Zn3BeSe4 (space group I-42m) by r2SCAN+rVV10 → unit cell volume 335.2 Å³, number of atoms in the cell 16, volume per atom 20.95 Å³
Cs2ZnCl2F3 (space group Cmmm) by HSE03 → unit cell volume 380.2 Å³, number of atoms in the cell 16
CaGaIrO6 (space group P-31c) by r²SCAN → unit cell volume (18 atoms) 225.4 Å³, volume per atom 12.52 Å³
HfWO5 (space group I4mm) by MACE-MPA-0 (machine-learned potential) → unit cell volume 279.5 Å³, number of atoms in the cell 14
Sm2LuV3O12 (space group I41/a) by r²SCAN → unit cell volume (Z = 4) 866.9 Å³, volume per atom 12.04 Å³
Ac2InTe (space group Fm-3m) by r2SCAN+rVV10 → unit cell volume (Z = 4) 549.8 Å³
In4C3 (space group R-3m) by SevenNet-0 (machine-learned potential) → unit cell volume (hexagonal axes, Z = 3) 349.9 Å³, volume per atom 16.66 Å³
SrCu2Sn (space group P63/mmc) by PET-OMAD-S (machine-learned potential) → unit cell volume (8 atoms) 178.0 Å³
RbK2LuBr6 (space group R3) by rev-vdW-DF2 → unit cell volume (hexagonal axes) 1158 Å³, number of atoms in the cell 30
AgCu2GaO4 (space group I-42m) by vdW-DF-cx (remark: doubtful: it relaxed to a cell whose proportions differ from the given one's by over 8%) → unit cell volume (Z = 2) 181.6 Å³, volume per atom 11.35 Å³
LuAlO3 (space group P63/mmc) by r²SCAN → unit cell volume 112.9 Å³, number of formula units Z 2
PdB2O4 (space group C2/c) by r²SCAN → unit cell volume (28 atoms) 245.9 Å³, volume per atom 8.784 Å³